{"formula": "Ge2Se3S", "sg": "Cm", "case": "(20-1) surface plane, top layer Se, then Se and 2 Ge, from the bulk band edges", "xc": "HSE06 hybrid DFT", "surface ionization potential (IP) [eV]": 6.40}
{"formula": "elemental silicon (Si)", "case": "Al_i diffusion, q = +1", "xc": "CCSD(T) embedded in RPA+", "remark": "The program warned of gap_may_close; The program warned of embedding_orbital_count_uncertain and gap_may_close", "diffusion barrier (at least along [1 0 -1]) [eV]": 1.23}
{"formula": "SnScLiF6", "sg": "P312", "xc": "r2SCAN meta-GGA", "E_form [eV/atom]": -3.35}
{"formula": "InCa6O8", "sg": "Fm-3m", "xc": "r2SCAN meta-GGA", "one-dimensional r.m.s. amplitude of vibration of calcium atoms at 0 K [Å]": 0.046, "one-dimensional r.m.s. amplitude of vibration of indium atoms at 0 K [Å]": 0.033, "one-dimensional r.m.s. amplitude of vibration of oxygen atoms at 0 K [Å]": 0.057}
{"formula": "CuZrMg14", "sg": "Amm2", "xc": "r2SCAN meta-GGA", "magnitude of the Cu quadrupole coupling constant [MHz]": 23.9, "highest ν_NQR(Cu) [MHz]": 12.0}
{"formula": "Ag3BiSe4", "sg": "P-43m", "xc": "SG4", "lowest Γ-point phonon frequency excluding acoustic modes (imaginary reported as negative) [1/cm]": 19.29}
{"formula": "Mg2La2Au2Si3Ge", "sg": "C2", "xc": "HSE06 hybrid DFT", "near-Fermi-level density of states (DOS, window half-width ≈ 0.2 eV) [states/eV per atom]": 0.295}
{"formula": "La6MgIn5", "sg": "Cmmm", "xc": "r2SCAN meta-GGA", "reflectance at 450 nm [%]": 59, "reflectance at 550 nm [%]": 60, "reflectance at 633 nm [%]": 55, "reflectance at 650 nm [%]": 56}
{"formula": "TiZr4NbN6", "sg": "P4mm", "xc": "r2SCAN meta-GGA", "E_form [eV/atom]": -1.78}
{"formula": "Ag2AsPSe4", "sg": "P1", "case": "(1-10) surface, ending in Se over As, Se and Ag, from the bulk band edges", "xc": "HSE06 hybrid DFT", "surface ionization potential (IP) [eV]": 5.93}
{"formula": "Ca2SnO4", "sg": "Imma", "case": "Sn vacancy, in the growth that favours it most", "xc": "r2SCAN with HSE06 band edges", "remark": "further charges may be stable", "E_form at the VBM (q = +2) [eV]": 4.32, "E_form at the VBM (q = +1) [eV]": 5.20, "E_form at the VBM (q = 0) [eV]": 6.18, "E_form at the VBM (q = -1) [eV]": 7.83, "E_form at the VBM (q = -2) [eV]": 9.60, "E_form at the VBM (q = -3) [eV]": 11.78}
{"formula": "Mg4Ba", "sg": "I4/mmm", "xc": "r2SCAN meta-GGA", "theoretical band gap [eV]": 0.00}